Simulation summary

SCAN0 run on krypton [Im3̄m, cubic], at 2 GPa finished: calculated energy band gap = 9.93 eV; vs measured: Kr (solid, Fm-3m) at ambient pressure: band gap = 11.61 eV
HSE06 run on Cs₂CeUSe₆ [Fm3̄m, cubic] finished: calculated energy band gap = 0.80 eV
HSE06 run on Si₅CGe₄ [R3m, rhombohedral], -1% uniaxial strain along [0001] finished: calculated energy band gap = 0.00 eV
HSE06 run on FrAg₂Br₃ [Cmcm, orthorhombic] finished: calculated energy band gap = 3.17 eV
HSE06 run on MgPt₂Zn₃Si₂ [P3m1, trigonal] finished: calculated energy band gap = 0.00 eV
HSE06 run on RbSbSe₂ [P1̄, triclinic] finished: calculated energy band gap = 2.19 eV
PBEsol+SOC run on Co4Ag2AlSn [P4/mmm], 1 + 1 superlattice finished: calculated energy band gap = 0.00 eV
HSE06 run on EuGdAlO4 [I4mm] finished: calculated energy band gap = 1.13 eV